DFT results

1. EuHg3 in P63/mmc: r²SCAN volume of the unit cell (Z = 2) 207.4 Å³
2. Cd3Be3S5Te in P3m1: PBEsol volume of the unit cell 245.2 Å³, number of atoms in the cell 12, volume per atom 20.43 Å³
3. NbVSe5 in C2: PBEsol volume of the unit cell 590.0 Å³, number of atoms in the cell 28
4. NbFe2In in Fm-3m: HSE06 volume of the unit cell 223.5 Å³, number of formula units Z 4
5. In2NiSn in Fm-3m: PET-OMat-S (machine-learned potential) volume of the unit cell 351.6 Å³, number of formula units Z 4, volume per atom 21.97 Å³
6. LuCo2Ge2 in I4/mmm: r²SCAN volume of the unit cell 150.2 Å³, number of atoms in the cell 10
7. NbNi2Al3 in P4/mmm: MS2 volume of the unit cell 79.69 Å³, number of atoms in the cell 6
8. LaYSbTe in R3m: r²SCAN volume of the unit cell (hexagonal axes) 386.1 Å³, number of formula units Z 3
9. ZrV3C in Pnma: r²SCAN volume of the unit cell (20 atoms) 260.2 Å³
10. SrNi3O4 in Cmmm: r²SCAN volume of the unit cell 207.5 Å³, number of formula units Z 2, volume per atom 12.97 Å³
11. Mg2Ag3Ga4 in C2/m: r²SCAN volume of the unit cell 313.7 Å³, number of formula units Z 2
12. In3Ga3N5As in P3m1: r²SCAN volume of the unit cell 181.5 Å³, number of formula units Z 1
13. rock-salt BaO: LDA volume of the unit cell 163.2 Å³, number of atoms in the cell 8
14. Ta4Ir5 in I4/mmm: r²SCAN volume of the unit cell (Z = 2) 283.9 Å³
15. ordered Hf0.75Ti0.25MoN in I4mm: r²SCAN volume of the unit cell 308.2 Å³, number of atoms in the cell 24, volume per atom 12.84 Å³
16. RbLiSe in P-6m2: AM05 volume of the unit cell 85.33 Å³, number of formula units Z 1